First-principles data

compound & symmetry & case & method & remark & top zone-centre optical mode [cm-1] & experiment \\
\hline
rhombohedral TlHoSe₂ & R3̄m, no. 166 & - & r²SCAN+rVV10 & without LO-TO splitting & 168 & - \\
cubic Rb₃TeF & Pm3̄m, no. 221 & +3% biaxial strain in the (001) plane & r²SCAN & without LO-TO splitting & 207 & - \\
cubic Ta₃Ni & Pm3̄n, no. 223 & on the lattice of Ta3Pd & r²SCAN & without LO-TO splitting & 254 & - \\
orthorhombic CoAsS & Pmn2₁, no. 31 & - & LDA & without LO-TO splitting & 419 & - \\
tetragonal AuMg₄ & I4/mmm, no. 139 & - & optB88-vdW & without LO-TO splitting & 261 & - \\
Ni3Zn3Ge & R-3m & - & PET-OMat-S (machine-learned potential) & without LO-TO splitting & 280 & - \\
tetragonal Y₄Si₂O₇S₃ & I4₁/amd, no. 141 & - & r²SCAN & has imaginary modes; without LO-TO splitting & 1053 & - \\
orthorhombic TaMo & Imma, no. 74 & - & MACE-MPA-0 (machine-learned potential) & without LO-TO splitting & 227 & - \\
hexagonal TiSe & P6₃/mmc, no. 194 & -0.5% uniaxial strain along [0001] & HSE06 & without LO-TO splitting & 282 & - \\
tetragonal MnRh₂Al₃ & P4/mmm, no. 123 & +0.75% biaxial strain in the (001) plane & SevenNet-0 (machine-learned potential) & without LO-TO splitting & 366 & - \\
tetragonal HfO₂ & - & - & LDA & without LO-TO splitting & 677 & HfO2 (monoclinic, P21/c): highest zone-centre phonon 774 cm⁻¹ (highest Raman-active mode, Raman spectroscopy) \\
rhombohedral Cd₄ZnS₄Se & R3m, no. 160 & - & PET-MAD-S 1.6 (machine-learned potential) & without LO-TO splitting & 319 & - \\
tetragonal CsRb₂ReO₄ & I4̄, no. 82 & +1.6% biaxial strain in the (001) plane & GGA-PBEsol & without LO-TO splitting & 841 & - \\
trigonal Cd₃Zn₅S₆Te₂ & P3m1, no. 156 & - & SevenNet-0+D3(BJ) (machine-learned potential) & without LO-TO splitting & 306 & - \\
orthorhombic NbGa & Cmmm, no. 65 & - & GGA-PBEsol & without LO-TO splitting & 257 & - \\
monoclinic Ca₃HfZrO₇ & P2₁, no. 4 & - & r²SCAN & without LO-TO splitting & 763 & - \\